Simulation summary

- Pt2Ga3(s): r²SCAN relative volume change upon formation from the pure elements -7.18 %, heat of formation (ΔH_form) -309.95 kJ/mol, energy with respect to the most stable combination of other phases 2.75 kJ/mol, Young's modulus of elasticity 128.100 GPa, bulk modulus (K) 152.4 GPa, modulus of elasticity in shear 47.1 GPa
- PtAl2 alloyed with Ag at 2 of 7 Pt positions and Pb at 3 of 14 Al positions: r²SCAN (remark: it fails the test of stability) relative volume change upon formation from the pure elements 7.13 %, heat of formation (ΔH_form) -0.527 eV/atom, energy with respect to the most stable combination of other phases 0.17 eV/atom
- Au5Sn with 4/20 substitution of Au atoms by Zn: r²SCAN (remark: it fails the test of stability) relative volume change upon formation from the pure elements 0.596 %, heat of formation (ΔH_form) -0.1018 eV/atom, energy with respect to the most stable combination of other phases 0.063 eV/atom
- FeGa3(s): r²SCAN relative volume change upon formation from the pure elements -10.4 %, heat of formation (ΔH_form) -39.76 kJ/mol, energy with respect to the most stable combination of other phases -15.2 kJ/mol, Young's modulus of elasticity 187 GPa, bulk modulus (K) 118 GPa, modulus of elasticity in shear 76 GPa
- CoGa3(s): r²SCAN relative volume change upon formation from the pure elements -10.4 %, heat of formation (ΔH_form) -75.2 kJ/mol, energy with respect to the most stable combination of other phases -39.6 kJ/mol
- Pt3In2(s): r²SCAN relative volume change upon formation from the pure elements -4.19 %, heat of formation (ΔH_form) -281.0 kJ/mol, energy with respect to the most stable combination of other phases -29.0 kJ/mol
- Ni3Sn2 with Co on 1 of 12 Ni sites: r²SCAN relative volume change upon formation from the pure elements -14.2 %, heat of formation (ΔH_form) -0.235 eV/atom, energy with respect to the most stable combination of other phases 0.019 eV/atom
- Cu10Sn3 alloyed with Au at 8 of 20 Cu positions and Pb at 2 of 6 Sn positions: r²SCAN (remark: it fails the test of stability) relative volume change upon formation from the pure elements -4.66 %, heat of formation (ΔH_form) 0.0183 eV/atom, energy with respect to the most stable combination of other phases 0.1063 eV/atom
- AuSn2 with 2/16 substitution of Sn atoms by In: r²SCAN relative volume change upon formation from the pure elements 2.60 %, heat of formation (ΔH_form) -0.175 eV/atom, energy with respect to the most stable combination of other phases 0.015 eV/atom
- AuSn with 3/10 substitution of Au atoms by Fe: r²SCAN (remark: it fails the test of stability) relative volume change upon formation from the pure elements -0.227 %, heat of formation (ΔH_form) -0.0890 eV/atom, energy with respect to the most stable combination of other phases 0.065 eV/atom
- Ni3Sn with 2/18 substitution of Ni atoms by Ag: r²SCAN (remark: it fails the test of stability) relative volume change upon formation from the pure elements -14.2 %, heat of formation (ΔH_form) -0.0838 eV/atom, energy with respect to the most stable combination of other phases 0.082 eV/atom
- Ni3Sn alloyed with Cu at 4 of 18 Ni positions and In at 3 of 6 Sn positions: r²SCAN relative volume change upon formation from the pure elements -13.46 %, heat of formation (ΔH_form) -0.1021 eV/atom, energy with respect to the most stable combination of other phases 0.0366 eV/atom